At the PBEsol level, Ba2P (I4/mmm) (on the lattice of Ba2As) shows a lowest zone-center optical phonon frequency (negative if imaginary) of -27.08 cm^-1.
At the PBEsol level, Zn3Hg3SeTe5 (Pmm2) shows a lowest zone-center optical phonon frequency (negative if imaginary) of 17.25 cm^-1, a mean phonon thermal conductivity κ<sub>ph</sub> at a temperature of 300 K of 1.276 W/m-K and an average κ<sub>L</sub> at 300 K (isotopically pure) of 1.289 W/m-K.
At the LDA level, LiLuNiSn (F-43m, #216) (-2% biaxial strain in the (001) plane) shows a lowest zone-center optical phonon frequency (negative if imaginary) of 147.9 cm^-1.
According to PBEsol, Sn4SSe3 (R-3m) has a lowest zone-center optical phonon frequency (negative if imaginary) of 29.13 cm^-1.
According to SevenNet-0 (machine-learned potential), La3SnO (Pm-3m) (-0.8% biaxial strain in the (001) plane) has a lowest zone-center optical phonon frequency (negative if imaginary) of 35.84 cm^-1.
At the PET-OMat-S (machine-learned potential) level, chalcopyrite CdSnAs<sub>2</sub> (-1.5% biaxial strain in the (100) plane, other dimensions held) shows a lowest zone-center optical phonon frequency (negative if imaginary) of 32.50 cm^-1.
At the PBEsol level, Hg<sub>2</sub>Zn<sub>3</sub>S<sub>3</sub>Te<sub>2</sub> (R3m, #160) shows a lowest zone-center optical phonon frequency (negative if imaginary) of 15.96 cm^-1.
At the r²SCAN+D3(BJ) level, RuSe<sub>2</sub> (C2/m, #12) shows a lowest zone-center optical phonon frequency (negative if imaginary) of 105.7 cm^-1.
According to PET-MAD-S 1.6+D3(BJ) (machine-learned potential), SrN<sub>3</sub>Br (P2<sub>1</sub>/m, #11) has a lowest zone-center optical phonon frequency (negative if imaginary) of 80.15 cm^-1.
At the rVV10 level, SbBr3 (P-1) (at 4 GPa) shows a lowest zone-center optical phonon frequency (negative if imaginary) of 35.27 cm^-1.
At the r2SCAN level, KCuSe (Cmcm, #63) (on the lattice of KCuS) shows a lowest zone-center optical phonon frequency (negative if imaginary) of 31.75 cm^-1, an average ε<sub>∞</sub> of 3.982 and a directionally averaged long-wavelength refractive index of 1.995.
According to PBEsol, Pb<sub>6</sub>ZnSe<sub>7</sub> (I4/mmm, #139) has a lowest zone-center optical phonon frequency (negative if imaginary) of -115.5 cm^-1.